With DFT (r2SCAN), we obtain for Mo3Rh2Pt2 in P-1 a Mo 4d orbital occupancy per atom of 5.1, a centroid of the occupied Mo 4d PDOS (EF = 0) of -2.83 eV, a Rh 4d orbital occupancy per atom of 8.2, a centroid of the occupied Rh 4d PDOS (EF = 0) of -3.05 eV, a Pt 5d orbital occupancy per atom of 8.8 and a centroid of the occupied Pt 5d PDOS (EF = 0) of -4.23 eV.

With DFT (r2SCAN), we obtain for Ca3Al4Si2 in P-62m an Al 3p orbital occupancy per atom of 2.4, a centroid of the occupied Al 3p PDOS (EF = 0) of -3.40 eV, a Si 3p orbital occupancy per atom of 3.6 and a centroid of the occupied Si 3p PDOS (EF = 0) of -2.49 eV.

Calculations on Ba6PuO8 in Fm-3m with r2SCAN+U yield an O 2p orbital occupancy per atom of 5.2 and a band center ε_2p − E_VBM of occupied O states of -2.15 eV.

With DFT (r2SCAN), we obtain for Y2Pt3Zn in Fmmm an Y 4d orbital occupancy per atom of 2.0, a centroid of the occupied Y 4d PDOS (EF = 0) of -3.03 eV, a Pt 5d orbital occupancy per atom of 9.1, a centroid of the occupied Pt 5d PDOS (EF = 0) of -3.28 eV, a Zn 3d orbital occupancy per atom of 9.9 and a centroid of the occupied Zn 3d PDOS (EF = 0) of -7.49 eV.

Calculations on TiP4 in C2/c with DFT (r2SCAN) yield a Ti 3d orbital occupancy per atom of 3.0, a centroid of the occupied Ti 3d PDOS (EF = 0) of -1.94 eV, a P 3p orbital occupancy per atom of 3.5 and a centroid of the occupied P 3p PDOS (EF = 0) of -4.67 eV.

With DFT (r2SCAN), we obtain for Cu5Au7 in C2/m a Cu 3d orbital occupancy per atom of 9.8, a centroid of the occupied Cu 3d PDOS (EF = 0) of -2.53 eV, an Au 5d orbital occupancy per atom of 9.8 and a centroid of the occupied Au 5d PDOS (EF = 0) of -4.64 eV.

With r2SCAN+rVV10, we obtain for C6H15BrN3NaO3 in P31c a H 1s orbital occupancy per atom of 0.6, a band center ε_1s − E_VBM of occupied H states of -5.36 eV, a Br 4p orbital occupancy per atom of 5.6 and a band center ε_4p − E_VBM of occupied Br states of -0.90 eV.

With r2SCAN+rVV10, we obtain for Rb2TeS3 in P21/c a Rb 4p orbital occupancy per atom of 6.0, a band center ε_4p − E_VBM of occupied Rb states of -9.71 eV, a Te 5s orbital occupancy per atom of 1.8, a band center ε_5s − E_VBM of occupied Te states of -11.37 eV, a Te 5p orbital occupancy per atom of 3.2 and a S 3p orbital occupancy per atom of 4.9.

With DFT (r2SCAN), we obtain for AgAu4Bi in P6/mmm a Bi 6p orbital occupancy per atom of 3.3 and a centroid of the occupied Bi 6p PDOS (EF = 0) of -3.90 eV.

Calculations on NbIr7 in Fm-3m with DFT (r2SCAN) yield a Nb 4d orbital occupancy per atom of 4.1, a centroid of the occupied Nb 4d PDOS (EF = 0) of -3.92 eV, an Ir 5d orbital occupancy per atom of 7.8 and a centroid of the occupied Ir 5d PDOS (EF = 0) of -3.84 eV.

Calculations on KBaAu2H6 in C2/c with DFT (r2SCAN) yield a K 3p orbital occupancy per atom of 6.0, a centroid of the occupied K 3p PDOS (EF = 0) of -15.88 eV, a Ba 5p orbital occupancy per atom of 6.0, a centroid of the occupied Ba 5p PDOS (EF = 0) of -14.70 eV, an Au 5d orbital occupancy per atom of 9.7 and a centroid of the occupied Au 5d PDOS (EF = 0) of -5.32 eV.

Calculations on Ce4PaO10 in I4/mmm with DFT (r2SCAN) yield a Pa 5f orbital occupancy per atom of 1.4, a centroid of the occupied Pa 5f PDOS (EF = 0) of -4.21 eV, an O 2p orbital occupancy per atom of 4.6 and a centroid of the occupied O 2p PDOS (EF = 0) of -4.14 eV.

With DFT (r2SCAN), we obtain for Sr2Mg12In7 in P-3 an In 5s orbital occupancy per atom of 1.7, a centroid of the occupied In 5s PDOS (EF = 0) of -5.63 eV, an In 5p orbital occupancy per atom of 3.6 and a centroid of the occupied In 5p PDOS (EF = 0) of -1.85 eV.

With DFT (r2SCAN), we obtain for NbFeGe in Amm2 a Nb 4d orbital occupancy per atom of 4.4, a centroid of the occupied Nb 4d PDOS (EF = 0) of -2.82 eV, a Fe 3d orbital occupancy per atom of 6.8, a centroid of the occupied Fe 3d PDOS (EF = 0) of -2.80 eV, a Ge 4s orbital occupancy per atom of 1.3 and a centroid of the occupied Ge 4s PDOS (EF = 0) of -10.10 eV.

With DFT (r2SCAN), we obtain for YMg2Zn2 in I4/mmm an Y 4d orbital occupancy per atom of 2.6, a centroid of the occupied Y 4d PDOS (EF = 0) of -1.57 eV, a Zn 3d orbital occupancy per atom of 10 and a centroid of the occupied Zn 3d PDOS (EF = 0) of -7.39 eV.

With DFT (r2SCAN), we obtain for Sc3GaTe2 in C2/m a Te 5s orbital occupancy per atom of 1.7, a centroid of the occupied Te 5s PDOS (EF = 0) of -12.11 eV, a Te 5p orbital occupancy per atom of 4.7 and a centroid of the occupied Te 5p PDOS (EF = 0) of -3.73 eV.

With DFT (r2SCAN), we obtain for K6InO4 in P63mc an O 2p orbital occupancy per atom of 5.2 and a centroid of the occupied O 2p PDOS (EF = 0) of -4.09 eV.

Calculations on FrKTe2 in P-62m with r2SCAN+rVV10 yield a K 3p orbital occupancy per atom of 6.0, a band center ε_3p − E_VBM of occupied K states of -14.20 eV, a Te 5s orbital occupancy per atom of 1.8, a band center ε_5s − E_VBM of occupied Te states of -10.18 eV, a Te 5p orbital occupancy per atom of 4.8 and a band center ε_5p − E_VBM of occupied Te states of -1.44 eV.

Calculations on Ca2Pd2AgAu5 in P4/mbm with DFT (r2SCAN) yield a Pd 4d orbital occupancy per atom of 9.6, a centroid of the occupied Pd 4d PDOS (EF = 0) of -2.86 eV, an Ag 4d orbital occupancy per atom of 9.9, a centroid of the occupied Ag 4d PDOS (EF = 0) of -4.54 eV, an Au 5d orbital occupancy per atom of 9.8 and a centroid of the occupied Au 5d PDOS (EF = 0) of -4.49 eV.

Calculations on AgC4O2Br2 in P21/c with r2SCAN+rVV10 yield a Br 4p orbital occupancy per atom of 4.9 and a band center ε_4p − E_VBM of occupied Br states of -3.07 eV.

With r2SCAN+rVV10, we obtain for Pb3P2S8 in P213 a Pb 6s orbital occupancy per atom of 2.0, a band center ε_6s − E_VBM of occupied Pb states of -6.62 eV, a Pb 6p orbital occupancy per atom of 1.4, a P 3p orbital occupancy per atom of 2.8, a S 3p orbital occupancy per atom of 4.6 and a band center ε_3p − E_VBM of occupied S states of -2.21 eV.

Calculations on Sr2Pt3Ga4Sn in P-4m2 with DFT (r2SCAN) yield a Pt 5d orbital occupancy per atom of 9.1, a centroid of the occupied Pt 5d PDOS (EF = 0) of -3.40 eV, a Ga 4s orbital occupancy per atom of 1.3, a centroid of the occupied Ga 4s PDOS (EF = 0) of -6.57 eV, a Ga 4p orbital occupancy per atom of 2.3 and a centroid of the occupied Ga 4p PDOS (EF = 0) of -3.25 eV.

Calculations on Ti4Pt2Ga5 in P2/m with DFT (r2SCAN) yield a Ti 3d orbital occupancy per atom of 2.9, a centroid of the occupied Ti 3d PDOS (EF = 0) of -1.88 eV, a Pt 5d orbital occupancy per atom of 8.9, a centroid of the occupied Pt 5d PDOS (EF = 0) of -4.24 eV, a Ga 4s orbital occupancy per atom of 1.1 and a centroid of the occupied Ga 4s PDOS (EF = 0) of -6.74 eV.

Calculations on Ba3Bi2O6 in P-1 with DFT (r2SCAN) yield a Ba 5p orbital occupancy per atom of 5.9, a band center ε_5p − E_VBM of occupied Ba states of -10.86 eV, a Bi 6s orbital occupancy per atom of 1.5, a band center ε_6s − E_VBM of occupied Bi states of -8.07 eV, a Bi 6p orbital occupancy per atom of 1.7 and a band center ε_6p − E_VBM of occupied Bi states of -2.72 eV.

Calculations on C19H6F6O6 in P21 with r2SCAN+rVV10 yield a F 2p orbital occupancy per atom of 5.2 and a band center ε_2p − E_VBM of occupied F states of -5.51 eV.

Calculations on SrInBi in P3m1 with r2SCAN+rVV10 yield an In 5s orbital occupancy per atom of 1.5, a band center ε_5s − E_VBM of occupied In states of -5.31 eV, an In 5p orbital occupancy per atom of 2.1, a band center ε_5p − E_VBM of occupied In states of -2.70 eV, a Bi 6s orbital occupancy per atom of 1.7 and a band center ε_6s − E_VBM of occupied Bi states of -11.31 eV.

With DFT (r2SCAN), we obtain for La4IrZn in F-43m a La 5d orbital occupancy per atom of 2.3, a centroid of the occupied La 5d PDOS (EF = 0) of -1.58 eV, a La 4f orbital occupancy per atom of 0.2, a centroid of the occupied La 4f PDOS (EF = 0) of -1.60 eV, an Ir 5d orbital occupancy per atom of 7.9 and a centroid of the occupied Ir 5d PDOS (EF = 0) of -2.84 eV.

Calculations on Rh2Zn2Ga in P4/mbm with DFT (r2SCAN) yield a Ga 4p orbital occupancy per atom of 2.3 and a centroid of the occupied Ga 4p PDOS (EF = 0) of -4.03 eV.

With DFT (r2SCAN), we obtain for Ca2PdGe in P21/m a Pd 4d orbital occupancy per atom of 9.6, a centroid of the occupied Pd 4d PDOS (EF = 0) of -3.10 eV, a Ge 4s orbital occupancy per atom of 1.6, a centroid of the occupied Ge 4s PDOS (EF = 0) of -8.38 eV, a Ge 4p orbital occupancy per atom of 4.0 and a centroid of the occupied Ge 4p PDOS (EF = 0) of -1.95 eV.

Calculations on Ag5Ga2Sn in Immm with DFT (r2SCAN) yield an Ag 4d orbital occupancy per atom of 9.8, a centroid of the occupied Ag 4d PDOS (EF = 0) of -5.15 eV, a Ga 4s orbital occupancy per atom of 1.4, a centroid of the occupied Ga 4s PDOS (EF = 0) of -6.23 eV, a Ga 4p orbital occupancy per atom of 2.3 and a centroid of the occupied Ga 4p PDOS (EF = 0) of -3.76 eV.

Calculations on AmAgZnP2 in P3m1 with DFT (r2SCAN) yield an Am 6d orbital occupancy per atom of 2.2, an Am 5f orbital occupancy per atom of 6.6, a centroid of the occupied Am 5f PDOS (EF = 0) of -0.62 eV, an Ag 4d orbital occupancy per atom of 9.8, a centroid of the occupied Ag 4d PDOS (EF = 0) of -4.91 eV and a Zn 3d orbital occupancy per atom of 10.

Calculations on Ru2SnP in Pmmn with DFT (r2SCAN) yield a P 3p orbital occupancy per atom of 3.2 and a centroid of the occupied P 3p PDOS (EF = 0) of -5.38 eV.